DFT results

Compound  System  Method  Remark  Result
amorphous Zr2Al2O7  Co on Al's site, mean over sites  hybrid DFT (HSE06)  this method missed its lab check; a learned potential made the glass  vertical defect level above E_v, charge state +1 to 0 2.14 eV; +1 → 0 charge transition level below the conduction band bottom, atoms fixed in the relaxed structure of charge state +1 3.13 eV; vertical defect level above E_v, charge state 0 to -1 3.77 eV; 0 → -1 charge transition level below the conduction band bottom, atoms fixed in the relaxed structure of charge state 0 1.50 eV; vertical defect level above E_v, charge state -1 to 0 1.13 eV; -1 → 0 charge transition level below the conduction band bottom, atoms fixed in the relaxed structure of charge state -1 4.14 eV
amorphous Y2O3  Y vacancy, mean over sites  hybrid DFT (HSE06)  this method missed its lab check; a learned potential made the glass  vertical defect level above E_v, charge state -2 to -3 3.41 eV; -2 → -3 charge transition level below the conduction band bottom, atoms fixed in the relaxed structure of charge state -2 1.75 eV; vertical defect level above E_v, charge state -3 to -2 0.34 eV; -3 → -2 charge transition level below the conduction band bottom, atoms fixed in the relaxed structure of charge state -3 4.83 eV
non-crystalline Na0.2222Si0.2222O0.5556  substitutional vanadium on the Si site, mean value for the sites sampled  hybrid DFT (HSE06)  this method missed its lab check; a learned potential made the glass; HSE06 spreads holes too much in silica  vertical defect level above E_v, charge state +1 to 0 3.15 eV; +1 → 0 charge transition level below the conduction band bottom, atoms fixed in the relaxed structure of charge state +1 2.06 eV; vertical defect level above E_v, charge state 0 to +1 -0.03 eV; 0 → +1 charge transition level below the conduction band bottom, atoms fixed in the relaxed structure of charge state 0 5.25 eV; vertical defect level above E_v, charge state -1 to 0 2.01 eV; -1 → 0 charge transition level below the conduction band bottom, atoms fixed in the relaxed structure of charge state -1 3.21 eV
non-crystalline Al0.5N0.5  substitutional Te on the Al site (TeAl), mean value for the sites sampled  hybrid DFT (HSE06)  this method missed its lab check in oxides; a learned potential made the glass; often inside a band  vertical defect level above E_v, charge state +2 to +3 -0.91 eV; +2 → +3 charge transition level below the conduction band bottom, atoms fixed in the relaxed structure of charge state +2 4.43 eV; vertical defect level above E_v, charge state +1 to 0 3.59 eV; +1 → 0 charge transition level below the conduction band bottom, atoms fixed in the relaxed structure of charge state +1 -0.07 eV
amorphous ZrO2  interstitial Ni, mean over sites  hybrid DFT (HSE06)  this method missed its lab check; a learned potential made the glass  vertical defect level above E_v, charge state 0 to +1 2.81 eV; 0 → +1 charge transition level below the conduction band bottom, atoms fixed in the relaxed structure of charge state 0 2.40 eV
non-crystalline Al0.4O0.6  substitutional Gd on the Al site (GdAl), mean value for the sites sampled  hybrid DFT (HSE06)  this method missed its lab check; a learned potential made the glass; only 2 of 6 sites gave a value  vertical defect level above E_v, charge state +1 to 0 2.69 eV; +1 → 0 charge transition level below the conduction band bottom, atoms fixed in the relaxed structure of charge state +1 2.90 eV
non-crystalline Zr0.1667Si0.1667O0.6667  H at an interstitial site (H_i), mean value for the sites sampled  hybrid DFT (HSE06)  this method missed its lab check; a learned potential made the glass; only 1 of 6 sites gave a value  vertical defect level above E_v, charge state +1 to 0 5.60 eV; +1 → 0 charge transition level below the conduction band bottom, atoms fixed in the relaxed structure of charge state +1 0.03 eV
non-crystalline In0.1429Ga0.1429Zn0.1429O0.5714  substitutional Nb on the Ga site (NbGa), mean value for the sites sampled  hybrid DFT (HSE06)  this method missed its lab check; a learned potential made the glass; only 1 of 6 sites gave a value  vertical defect level above E_v, charge state +1 to +2 1.87 eV; +1 → +2 charge transition level below the conduction band bottom, atoms fixed in the relaxed structure of charge state +1 0.83 eV
amorphous LaAlO3  interstitial N, mean over sites  hybrid DFT (HSE06)  this method missed its lab check; a learned potential made the glass; only 3 of 6 sites gave a value  vertical defect level above E_v, charge state +1 to 0 3.89 eV; +1 → 0 charge transition level below the conduction band bottom, atoms fixed in the relaxed structure of charge state +1 1.35 eV
non-crystalline La0.4O0.6  Ag at an interstitial site (Ag_i), mean value for the sites sampled  hybrid DFT (HSE06)  this method missed its lab check; a learned potential made the glass  vertical defect level above E_v, charge state 0 to -1 3.89 eV; 0 → -1 charge transition level below the conduction band bottom, atoms fixed in the relaxed structure of charge state 0 0.85 eV; vertical defect level above E_v, charge state -1 to 0 1.66 eV; -1 → 0 charge transition level below the conduction band bottom, atoms fixed in the relaxed structure of charge state -1 3.08 eV
amorphous WO3  holes trapped by the film itself, mean over sites  hybrid DFT (HSE06)  this method missed its lab check; a learned potential made the glass  vertical defect level above E_v, charge state +1 to 0 2.89 eV; +1 → 0 charge transition level below the conduction band bottom, atoms fixed in the relaxed structure of charge state +1 0.88 eV
non-crystalline Al0.2857Mg0.1429O0.5714  substitutional N on the O site (NO), mean value for the sites sampled  hybrid DFT (HSE06)  this method missed its lab check; a learned potential made the glass; only 1 of 6 sites gave a value  vertical defect level above E_v, charge state 0 to +1 -0.16 eV; 0 → +1 charge transition level below the conduction band bottom, atoms fixed in the relaxed structure of charge state 0 5.30 eV
non-crystalline Si0.3333O0.6667  substitutional Be on the Si site (BeSi), mean value for the sites sampled  hybrid DFT (HSE06)  this method missed its lab check; a learned potential made the glass; HSE06 spreads holes too much in silica  vertical defect level above E_v, charge state -1 to 0 1.09 eV; -1 → 0 charge transition level below the conduction band bottom, atoms fixed in the relaxed structure of charge state -1 6.40 eV; vertical defect level above E_v, charge state -1 to -2 5.81 eV; -1 → -2 charge transition level below the conduction band bottom, atoms fixed in the relaxed structure of charge state -1 1.68 eV; vertical defect level above E_v, charge state -2 to -1 2.71 eV; -2 → -1 charge transition level below the conduction band bottom, atoms fixed in the relaxed structure of charge state -2 4.78 eV
non-crystalline Ti0.3333O0.6667  substitutional S on the O site (SO), mean value for the sites sampled  hybrid DFT (HSE06)  this method missed its lab check; a learned potential made the glass  vertical defect level above E_v, charge state -1 to 0 3.00 eV; -1 → 0 charge transition level below the conduction band bottom, atoms fixed in the relaxed structure of charge state -1 1.24 eV
amorphous Sc2O3  Yb on Sc's site, mean over sites  hybrid DFT (HSE06)  this method missed its lab check; a learned potential made the glass; only 3 of 6 sites gave a value  vertical defect level above E_v, charge state +1 to 0 2.07 eV; +1 → 0 charge transition level below the conduction band bottom, atoms fixed in the relaxed structure of charge state +1 3.38 eV
amorphous HfSiO4  Si on Hf's site, mean over sites  hybrid DFT (HSE06)  this method missed its lab check; a learned potential made the glass; only 2 of 6 sites gave a value  vertical defect level above E_v, charge state +1 to 0 2.80 eV; +1 → 0 charge transition level below the conduction band bottom, atoms fixed in the relaxed structure of charge state +1 3.14 eV; vertical defect level above E_v, charge state -1 to 0 2.45 eV; -1 → 0 charge transition level below the conduction band bottom, atoms fixed in the relaxed structure of charge state -1 3.54 eV
non-crystalline Ge0.3333O0.6667  substitutional W on the Ge site (WGe), mean value for the sites sampled  hybrid DFT (HSE06)  this method missed its lab check; a learned potential made the glass; often inside a band  vertical defect level above E_v, charge state +1 to 0 5.30 eV
non-crystalline Te0.3333O0.6667  O monovacancy (VO), mean value for the sites sampled  hybrid DFT (HSE06)  this method missed its lab check; a learned potential made the glass; only 1 of 6 sites gave a value  vertical defect level above E_v, charge state 0 to -1 3.96 eV; 0 → -1 charge transition level below the conduction band bottom, atoms fixed in the relaxed structure of charge state 0 -0.02 eV
non-crystalline Al0.25Hf0.125O0.625  substitutional Sn on the Hf site (SnHf), mean value for the sites sampled  hybrid DFT (HSE06)  this method missed its lab check; a learned potential made the glass  vertical defect level above E_v, charge state 0 to -1 5.76 eV; 0 → -1 charge transition level below the conduction band bottom, atoms fixed in the relaxed structure of charge state 0 0.02 eV; vertical defect level above E_v, charge state -1 to 0 2.65 eV; -1 → 0 charge transition level below the conduction band bottom, atoms fixed in the relaxed structure of charge state -1 3.08 eV; vertical defect level above E_v, charge state -1 to -2 5.30 eV; -1 → -2 charge transition level below the conduction band bottom, atoms fixed in the relaxed structure of charge state -1 0.43 eV
non-crystalline Nb0.2857O0.7143  Cu at an interstitial site (Cu_i), mean value for the sites sampled  hybrid DFT (HSE06)  this method missed its lab check; a learned potential made the glass; often inside a band  vertical defect level above E_v, charge state +2 to +3 -0.24 eV; +2 → +3 charge transition level below the conduction band bottom, atoms fixed in the relaxed structure of charge state +2 4.54 eV
amorphous La2Si2O7  Nb on La's site, mean over sites  hybrid DFT (HSE06)  this method missed its lab check; a learned potential made the glass; only 1 of 6 sites gave a value  vertical defect level above E_v, charge state 0 to -1 6.15 eV; 0 → -1 charge transition level below the conduction band bottom, atoms fixed in the relaxed structure of charge state 0 0.02 eV
non-crystalline Hf0.3333O0.6667  Ti at an interstitial site (Ti_i), mean value for the sites sampled  hybrid DFT (HSE06)  this method missed its lab check; a learned potential made the glass  vertical defect level above E_v, charge state +4 to +3 4.07 eV; +4 → +3 charge transition level below the conduction band bottom, atoms fixed in the relaxed structure of charge state +4 1.59 eV; vertical defect level above E_v, charge state +3 to +4 1.51 eV; +3 → +4 charge transition level below the conduction band bottom, atoms fixed in the relaxed structure of charge state +3 4.15 eV; vertical defect level above E_v, charge state +3 to +2 4.89 eV; +3 → +2 charge transition level below the conduction band bottom, atoms fixed in the relaxed structure of charge state +3 0.81 eV
non-crystalline Ga0.4O0.6  substitutional As on the Ga site (AsGa), mean value for the sites sampled  hybrid DFT (HSE06)  this method missed its lab check; a learned potential made the glass  vertical defect level above E_v, charge state -1 to 0 2.65 eV; -1 → 0 charge transition level below the conduction band bottom, atoms fixed in the relaxed structure of charge state -1 1.11 eV
non-crystalline Al0.25Si0.125O0.625  substitutional Co on the Al site (CoAl), mean value for the sites sampled  hybrid DFT (HSE06)  this method missed its lab check; a learned potential made the glass; HSE06 spreads holes too much in silica  vertical defect level above E_v, charge state -2 to -1 3.93 eV; -2 → -1 charge transition level below the conduction band bottom, atoms fixed in the relaxed structure of charge state -2 1.81 eV